Calculated properties

NaYSiO₄ (space group Pnma, #62), absolute temperature 300 K; DFT (r2SCAN); 100 × F_cubic/F_harmonic at classical thermal displacements: 15; percent 4-phonon contribution to τ⁻¹ of heat-carrying phonons: 6; percentage contribution of tunneling to thermal conductivity: 7
Sc6WO12 (space group R-3), at 300 K; DFT (r2SCAN); 100 × F_cubic/F_harmonic at classical thermal displacements: 15; percent 4-phonon contribution to τ⁻¹ of heat-carrying phonons: 7; percentage contribution of tunneling to thermal conductivity: 13
fibrous red P (space group P-1), at 600 K; r²SCAN+rVV10; 100 × F_cubic/F_harmonic at classical thermal displacements: 20; percent 4-phonon contribution to τ⁻¹ of heat-carrying phonons: 17; percentage contribution of tunneling to thermal conductivity: 10
ZnInGaO₄ (space group R3m, #160), absolute temperature 600 K; DFT (r2SCAN); 100 × F_cubic/F_harmonic at classical thermal displacements: 23; percent 4-phonon contribution to τ⁻¹ of heat-carrying phonons: 12; percentage contribution of tunneling to thermal conductivity: 4
MgSc₂S₄ (space group Fd3̄m, #227), absolute temperature 600 K; DFT (r2SCAN); 100 × F_cubic/F_harmonic at classical thermal displacements: 26; percent 4-phonon contribution to τ⁻¹ of heat-carrying phonons: 11; percentage contribution of tunneling to thermal conductivity: 10
Ca2Ga2Se2S3 (space group P-3m1), at 300 K; r²SCAN+rVV10; 100 × F_cubic/F_harmonic at classical thermal displacements: 19; percent 4-phonon contribution to τ⁻¹ of heat-carrying phonons: 7; percentage contribution of tunneling to thermal conductivity: 2
Y₆MoO₁₂ (space group R3̄, #148), absolute temperature 600 K; DFT (r2SCAN); 100 × F_cubic/F_harmonic at classical thermal displacements: 22; percent 4-phonon contribution to τ⁻¹ of heat-carrying phonons: 17; percentage contribution of tunneling to thermal conductivity: 37